{"formula": "La2TaNbO8", "sg": "C2", "xc": "DFT (r2SCAN)", "unit cell volume (24 atoms) [Å³]": 332.2}
{"formula": "monoclinic PtIrGe2", "sg": "P21/m, No. 11", "xc": "DFT (r2SCAN)", "unit cell volume [Å³]": 127.7, "number of atoms in the cell": 8}
{"formula": "cubic TiTa3C4", "sg": "Pm-3m, No. 221", "xc": "DFT-PBE", "volume of the conventional unit cell [Å³]": 88.00, "number of formula units Z": 1, "volume per atom [Å³]": 11.00}
{"formula": "FrHgSn", "sg": "Cm", "xc": "DFT (r2SCAN)", "conventional cell volume [Å³]": 484.8, "number of formula units Z": 4, "volume per atom [Å³]": 40.40}
{"formula": "HfZrZnIn", "sg": "P4mm", "xc": "PET-OMAD-S (machine-learned potential)", "volume of the conventional unit cell (Z = 1) [Å³]": 77.15}
{"formula": "triclinic C3H5NTe2", "sg": "P-1, No. 2", "xc": "rVV10", "cell volume V [Å³]": 329.7, "number of atoms in the cell": 22}
{"formula": "ScAgSe2", "sg": "C2/m", "xc": "DFT (r2SCAN)", "volume of the unit cell [Å³]": 174.5, "number of atoms in the cell": 8}
{"formula": "InNbO3", "sg": "R3m", "xc": "r2SCANh", "cell volume V (hexagonal axes, 60 atoms) [Å³]": 891.6, "volume per atom [Å³]": 14.86}
{"formula": "orthorhombic FePbRbF5", "sg": "Imma, No. 74", "xc": "PBE+U", "conventional cell volume [Å³]": 635.5, "number of atoms in the cell": 32}
{"formula": "orthorhombic Al3Au5La2", "sg": "Ibam, No. 72", "xc": "DFT (r2SCAN)", "unit cell volume [Å³]": 847.6, "number of formula units Z": 4}
{"formula": "Hf3SnO8", "sg": "Amm2", "xc": "DFT (LDA)", "volume of the conventional unit cell [Å³]": 257.1, "number of atoms in the cell": 24, "volume per atom [Å³]": 10.71}
{"formula": "trigonal CaSb4Te7", "sg": "P-3m1, No. 164", "xc": "HSE06+D3", "volume of the unit cell (12 atoms) [Å³]": 367.0, "volume per atom [Å³]": 30.58}
{"formula": "tetragonal WSb2", "sg": "I4/mcm, No. 140", "xc": "DFT-PBEsol", "conventional cell volume (12 atoms) [Å³]": 246.6}
{"formula": "tetragonal Fe4VHf3", "sg": "P4/mmm, No. 123", "xc": "SevenNet-l3i5 (machine-learned potential)", "unit-cell volume (8 atoms) [Å³]": 116.8, "volume per atom [Å³]": 14.60}
{"formula": "tetragonal PtReHf2", "sg": "P4/mmm, No. 123", "xc": "optB88-vdW", "volume of the conventional unit cell [Å³]": 71.58, "number of formula units Z": 1, "volume per atom [Å³]": 17.89}
{"formula": "orthorhombic AlCuPt", "sg": "Imma, No. 74", "xc": "DFT-PBEsol", "cell volume [Å³]": 159.5, "number of atoms in the cell": 12}
{"formula": "GeAs2S2Te2", "sg": "Imm2", "xc": "DFT-PBEsol", "volume of the conventional unit cell [Å³]": 332.8, "number of formula units Z": 2}
{"formula": "tetragonal In2LaSiGe", "sg": "I4mm, No. 107", "xc": "DFT-PBEsol", "cell volume (Z = 2) [Å³]": 234.0}
{"formula": "AgInS2", "sg": "Pmn21", "xc": "r2SCAN+D3(BJ)-ATM", "cell volume V [Å³]": 196.9, "number of formula units Z": 2, "volume per atom [Å³]": 24.61}
{"formula": "triclinic Ga4AlNP4", "sg": "P1, No. 1", "xc": "PET-OMAD-S (machine-learned potential)", "unit-cell volume (10 atoms) [Å³]": 179.2}
{"formula": "cubic PdBaH3", "sg": "Pm-3m, No. 221", "xc": "DFT (r2SCAN)", "volume of the conventional unit cell [Å³]": 62.65, "number of atoms in the cell": 5}
{"formula": "hexagonal VRuCN", "sg": "P63mc, No. 186", "xc": "SevenNet-l3i5 (machine-learned potential)", "cell volume V (Z = 2) [Å³]": 77.50}
{"formula": "cubic Mn6MgLiO8", "sg": "Fm-3m, No. 225", "xc": "DFT (r2SCAN)", "unit cell volume [Å³]": 652.2, "number of formula units Z": 4}
{"formula": "rhombohedral WCa3O6", "sg": "R-3, No. 148", "xc": "PET-MAD-S 1.6+D3(BJ) (machine-learned potential)", "unit-cell volume (hexagonal axes, 60 atoms) [Å³]": 822.6}
{"formula": "Ni2Ag2Sn3", "sg": "Amm2", "xc": "DFT (r2SCAN)", "unit cell volume (Z = 2) [Å³]": 266.8}
{"formula": "rhombohedral TbTlNa2Cl6", "sg": "R3, No. 146", "xc": "r2SCAN+rVV10", "cell volume V (hexagonal axes) [Å³]": 829.8, "number of atoms in the cell": 30}
{"formula": "Al3Si", "sg": "P63/mmc", "xc": "PBE+D3(BJ)", "unit cell volume (Z = 2) [Å³]": 122.6, "volume per atom [Å³]": 15.32}
{"formula": "triclinic Sn2Zn2AgCu3S8", "sg": "P1, No. 1", "xc": "DFT-PBEsol", "unit-cell volume (16 atoms) [Å³]": 322.5, "volume per atom [Å³]": 20.16}
{"formula": "orthorhombic Ti3NbO8", "sg": "Cmmm, No. 65", "xc": "MACE-MPA-0 (machine-learned potential)", "unit cell volume [Å³]": 267.6, "number of atoms in the cell": 24}
{"formula": "calcium ferrite-type Al2CaO4", "sg": "Pnma, No. 62", "xc": "DFT (r2SCAN)", "conventional cell volume (Z = 4) [Å³]": 263.5}
{"formula": "Ca5P3H", "sg": "P63/mcm", "xc": "DFT (r2SCAN)", "unit-cell volume [Å³]": 385.9, "number of formula units Z": 2, "volume per atom [Å³]": 21.44}
{"formula": "orthorhombic Ca2Cs2H2ClF3", "sg": "Fmmm, No. 69", "xc": "hybrid DFT (HSE06)", "unit cell volume (Z = 4) [Å³]": 858.4}